Calculated properties

| Formula | Symmetry | Theory | Unit cell volume [Å³] | Number of formula units Z |
|---|---|---|---|---|
| Ba2Pa2O7 | Imma | r²SCAN | 781.9 | 4 |